When orthorhombic Fe₂Co₃Pd₃ [Fmmm] is calculated with DFT (PBEsol), the unit cell volume is 396.8 Å³ and the number of formula units Z is 4.
We ran DFT (r2SCAN) on Mg7RuBe8Si16P32 [P1] and found that its unit cell volume is 1191 Å³, its number of atoms in the cell is 64 and its volume per atom is 18.61 Å³.
We ran hybrid DFT (HSE06) on rhombohedral Rh₂PtAl₄ [R3̄m] and found that its unit cell volume (hexagonal axes) is 308.3 Å³ and its number of atoms in the cell is 21.
We ran hybrid DFT (HSE06) on AgCo4Ni3 [P3m1] (remark: doubtful: the cell isn't fully relaxed) and found that its unit cell volume (8 atoms) is 99.74 Å³.
We ran DFT (r2SCAN) on rhombohedral Ti₂CTe [R3m] and found that its unit cell volume (hexagonal axes) is 181.2 Å³ and its number of atoms in the cell is 12.
When Rh2VSb [I4/mmm] is calculated with DFT (PBE), the unit cell volume (Z = 2) is 123.8 Å³.
When rhombohedral Ni₂GeSi₃ [R3̄m] is calculated with DFT (r2SCAN), the unit cell volume (hexagonal axes, 36 atoms) is 489.6 Å³.
We ran PET-OMAD-S (machine-learned potential) on rhombohedral TiNb [R3̄m] and found that its unit cell volume (hexagonal axes) is 104.1 Å³, its number of atoms in the cell is 6 and its volume per atom is 17.36 Å³.